1. LuN (Fm-3m): DFT (PBE) (remark: doubtful) cell volume V (8 atoms) 107.3 Å³
2. orthorhombic CdSb2 (Pna2_1): DFT-LDA cell volume V 410.9 Å³, number of formula units Z 4
3. trigonal In2ScAlAs4 (P3m1): DFT (PBEsol) cell volume V 214.1 Å³, number of atoms in the cell 8, volume per atom 26.77 Å³
4. tetragonal VPO5 (P4/nmm): r2SCAN meta-GGA unit cell volume 161.0 Å³, number of atoms in the cell 14